formula & space group & functional & remark & K/μ & longitudinal acoustic velocity [km s⁻¹] & transverse wave speed cT [km s⁻¹] & vm [km s⁻¹] & Debye temperature [K] & minimum lattice thermal conductivity κ_min [W m-1 K-1] \\
\hline
Sc2Fe2Ga2C & C2/m & r2SCAN meta-GGA & metallic, and in good metals electrons carry most of the heat & 1.74 & 5.87 & 3.35 & 3.72 & 450 & 1.2 \\
Hf3NbIn2 & Cmmm & r2SCAN meta-GGA & metallic, and in good metals electrons carry most of the heat & 2.30 & 4.06 & 2.13 & 2.38 & 258 & 0.61 \\
La2RhSn8 & P4/mmm & r2SCAN meta-GGA & metallic, and in good metals electrons carry most of the heat & 1.97 & 3.84 & 2.11 & 2.35 & 237 & 0.51 \\
C6H12CaMnO12 & C2/c & r2SCAN+U+rVV10 & - & 2.29 & 4.95 & 2.60 & 2.91 & 414 & 1.3 \\
Ba3CaBi2O9 & P-3m1 & r2SCAN meta-GGA & - & 1.64 & 5.32 & 3.08 & 3.42 & 406 & 1.0 \\
Ta4FeSi & P4/mcc & r2SCAN meta-GGA & metallic, and in good metals electrons carry most of the heat & 1.76 & 5.24 & 2.98 & 3.31 & 392 & 0.98 \\
ZnNiSnF6 & P312 & r2SCAN+U & - & 3.35 & 4.82 & 2.23 & 2.51 & 311 & 0.89 \\
Na9U3Si4O20F2 & P2/m & r2SCAN+U & - & 1.96 & 5.13 & 2.83 & 3.15 & 395 & 1.1 \\
ordered LaGa1.5Al1.5 & P-6m2 & r2SCAN meta-GGA & metallic, and in good metals electrons carry most of the heat & 1.51 & 4.88 & 2.89 & 3.20 & 341 & 0.76 \\
TaCo4Al3 & I4/mmm & r2SCAN meta-GGA & metallic, and in good metals electrons carry most of the heat & 1.66 & 6.48 & 3.75 & 4.16 & 538 & 1.5 \\
YTaS4 & C2/c & r2SCAN+rVV10 & - & 1.46 & 3.36 & 2.01 & 2.23 & 230 & 0.50 \\
RbEuO2 & R-3m & r2SCAN meta-GGA & - & 1.82 & 4.66 & 2.62 & 2.92 & 332 & 0.80 \\
TiNiRhAl & F-43m & r2SCAN meta-GGA & - & 2.72 & 6.28 & 3.12 & 3.50 & 439 & 1.2 \\
CaAl7 & Fm-3m & r2SCAN meta-GGA & metallic, and in good metals electrons carry most of the heat & 1.44 & 7.20 & 4.32 & 4.78 & 544 & 1.3 \\
TlSe-type KInS2 & I4/mcm & r2SCAN meta-GGA & - & 1.66 & 3.75 & 2.17 & 2.41 & 243 & 0.52 \\
Ni4Fe4PdS8 & F-43m & r2SCAN meta-GGA & metallic, and in good metals electrons carry most of the heat & 2.72 & 4.96 & 2.46 & 2.76 & 326 & 0.86 \\
K2LiPO4 & C2/m & r2SCAN meta-GGA & - & 1.89 & 5.58 & 3.11 & 3.46 & 431 & 1.1 \\
SrIrCuSi2 & I-4m2 & r2SCAN meta-GGA & metallic, and in good metals electrons carry most of the heat & 1.79 & 4.74 & 2.69 & 2.99 & 341 & 0.83 \\
Sr6Bi3O & Cmc21 & r2SCAN+rVV10 & metallic, and in good metals electrons carry most of the heat & 2.49 & 2.91 & 1.49 & 1.67 & 146 & 0.28 \\
LaPd4Sn2 & I4/mcm & r2SCAN meta-GGA & metallic, and in good metals electrons carry most of the heat & 5.10 & 4.04 & 1.59 & 1.80 & 198 & 0.55 \\
trirubidium arsenide & P63/mmc & r2SCAN+rVV10 & - & 2.23 & 2.55 & 1.35 & 1.51 & 129 & 0.24 \\
HfZrCu2Sn4 & P4mm & r2SCAN meta-GGA & metallic, and in good metals electrons carry most of the heat & 2.27 & 4.24 & 2.24 & 2.50 & 275 & 0.66 \\
Ca2Rh2Ge & Fdd2 & r2SCAN meta-GGA & metallic, and in good metals electrons carry most of the heat & 2.66 & 4.38 & 2.19 & 2.46 & 266 & 0.64 \\
Y3V2N6 & I4/mmm & r2SCAN meta-GGA & metallic, and in good metals electrons carry most of the heat & 1.89 & 7.62 & 4.24 & 4.73 & 611 & 1.7 \\
CuSc5S8 & F-43m & r2SCAN meta-GGA & - & 2.85 & 6.18 & 3.02 & 3.40 & 366 & 0.89 \\
ordered Sr0.8Ca0.2O & I4/m & r2SCAN meta-GGA & - & 1.55 & 6.18 & 3.64 & 4.03 & 471 & 1.2 \\
Y2VPt9 & P4/mmm & r2SCAN meta-GGA & metallic, and in good metals electrons carry most of the heat & 2.42 & 4.34 & 2.24 & 2.51 & 294 & 0.76 \\
C24H20FeN10O2 & P-1 & r2SCAN+rVV10 & - & 2.59 & 4.07 & 2.05 & 2.30 & 315 & 0.96 \\
K4CdV5O15Cl & P4 & r2SCAN meta-GGA & - & 1.96 & 4.63 & 2.55 & 2.85 & 330 & 0.82 \\
Ti2Fe2Ir2InGa & P-4m2 & r2SCAN meta-GGA & metallic, and in good metals electrons carry most of the heat & 2.78 & 4.88 & 2.41 & 2.70 & 329 & 0.90 \\
Ca2Fe3Sb(PO4)6 & R3 & r2SCAN+U & - & 1.93 & 7.38 & 4.09 & 4.56 & 578 & 1.6 \\
MnZnSn4 & I4/mcm & r2SCAN meta-GGA & metallic, and in good metals electrons carry most of the heat & 3.07 & 3.24 & 1.54 & 1.73 & 183 & 0.44 \\